| formula | symmetry | theory | result |
|---|---|---|---|
| Li4BiScO6 | C2 | r2SCAN meta-GGA | hole eff. mass (8° from [101]) 1.2 m_e; hole eff. mass (7° from [10−1]) 4.5 m_e; b-axis hole mass m_h,b 8.8 m_e |
| La6NiGe2S14 | P3 | r2SCAN meta-GGA | in-plane (ab) hole effective mass 3.2 m_e; hole effective mass along the c axis 5.2 m_e |
| Li3AlAs2 | Ibam | r2SCAN meta-GGA | hole effective mass along the c axis 0.39 m_e; hole effective mass along [100] 0.49 m_e; b-axis hole mass m_h,b 1.1 m_e |
| Mg3(BO3)(OH)3 | P63/m | r2SCAN meta-GGA | in-plane (ab) hole effective mass 28 m_e; hole effective mass along the c axis 48 m_e |
| Ba2Sr2Bi2Se | I4/mmm | r²SCAN+rVV10 | in-plane (ab) hole effective mass 1.5 m_e; hole effective mass along the c axis 0.23 m_e |
| C14H18Br2N2S2 | P-1 | r²SCAN+rVV10 | hole eff. mass (4° from [1−10]) 1.5 m_e; hole eff. mass (24° from [110]) 10 m_e; hole effective mass at 8° from the normal to the ab plane 34 m_e |
| La4O4SeS2 | Amm2 | r2SCAN meta-GGA | b-axis hole mass m_h,b 0.61 m_e; hole effective mass along [100] 2.0 m_e; hole effective mass along the c axis 3.6 m_e |
| KMnPuTe3 | P21/m | r²SCAN+rVV10 | b-axis hole mass m_h,b 0.64 m_e |
| SrSn3S4 | Pm | r²SCAN+rVV10 | b-axis hole mass m_h,b 0.27 m_e; hole eff. mass (15° from [101]) 0.51 m_e; hole eff. mass (2° from [10−1]) 3.0 m_e |
| Rb3Ac2ScS6 | C2/m | r²SCAN+rVV10 | hole eff. mass (4° from a) 1.8 m_e; b-axis hole mass m_h,b 2.2 m_e; hole effective mass at 4° from the normal to the ab plane 5.8 m_e |
| C16H14N6O | P-1 | r²SCAN+rVV10 | b-axis hole mass m_h,b 7.9 m_e |
| SrPdWO6 | P312 | r2SCAN meta-GGA | in-plane (ab) hole effective mass 1.6 m_e; hole effective mass along the c axis 2.9 m_e |
| C6H10N4O6 | C2/c | r²SCAN+rVV10 | hole effective mass at 7° from the normal to the ab plane 4.3 m_e; b-axis hole mass m_h,b 20 m_e |
| RbNaSnF6 | Pbcn | r2SCAN meta-GGA | hole effective mass along the c axis 21 m_e; hole effective mass along [100] 41 m_e |
| NaBe2GaF8 | C2/m | r2SCAN meta-GGA | b-axis hole mass m_h,b 3.0 m_e; hole eff. mass (16° from [101]) 14 m_e |
| PbFe2(P2O7)2 | P-1 | r²SCAN+U | hole eff. mass (17° from [10−1]) 2.7 m_e; effective hole mass at 19 degrees from the direction perpendicular to the a–c plane 5.0 m_e; hole eff. mass (24° from [101]) 6.3 m_e |